Simulation summary

DFT (r2SCAN) gives Pt3Au2Ga2 (space group R-3m) a DOS(E_F) (with SOC) of 0.43 per eV per atom. DFT (PBEsol) predicts that the (401) surface of Ba11Cd8Bi14 (space group C2/m) has a specific surface energy of 0.47 J m-2.